Simulation summary

With r2SCAN meta-GGA, we obtain for Ba3Pt4Al4 in Cmcm an E_form of -0.95 eV atom⁻¹.

With HSE12, we obtain for Ce2Ir3PdSi4 in P-4m2 (at 7.5 GPa) a mean density of states in a window of roughly ±0.2 eV centred on EF of 0.368 states/eV per atom, an electron spin polarization in an energy window around EF of -0.22 % and a max. atomic spin moment ms of 0.947 μB.

With r2SCAN meta-GGA, we obtain for Ca2YPt7P3 in I-4m2 an electronic DOS at the Fermi energy of 0.31 per eV per atom.

Calculations on Rb3Na3CdBr8 in R-3m with r2SCAN+rVV10 shifted to the HSE06 gap yield a direct optical absorption onset E_onset at 1 μm⁻¹ of 4.67 eV, a calculated excess of the optical onset over the energy gap of 0.12 eV, a direct optical absorption onset E_onset at 10 μm⁻¹ of 5.37 eV, a direct optical absorption coefficient α at λ = 589 nm of 0.00 per μm and a maximum theoretical PV efficiency for a 0.5-micrometer-thick absorber (direct absorption only) of 0.0 %.

Calculations on Co2Pt2Ni3 in C2/m (+0.8% uniaxial strain along [010]) with EAM (force field) yield a volume of 11.8 Å3/atom.

Calculations on Sn2O3 (ditin trioxide) in R3m with HSE06 hybrid DFT yield a calculated minimum direct band gap of 3.76 eV, a mass density of 6.85 g/cm3 and an energy relative to the most stable decomposition products of 196 meV/atom.

With r2SCAN meta-GGA, we obtain for CuPd2O4 in Fd-3m an E_form of -0.49 eV atom⁻¹.

Calculations on La2Cu3InGa4 in P-4m2 with r2SCAN meta-GGA yield an In quadrupolar coupling magnitude of 138 MHz and a maximum indium nuclear quadrupole resonance (NQR) frequency of 23.0 MHz.